GdTa$_{7}$O$_{19}$ [P$\bar{6}$c2] | r²SCAN | highest phonon frequency: 992 cm-1 | mean phonon frequency: 376 cm-1 | Debye temperature of the mean phonon frequency: 721 K | widest phonon gap: 33 cm-1 | zero point energy: 69.9 meV/atom | isochoric specific heat at 298 K: 0.291 J/(g K)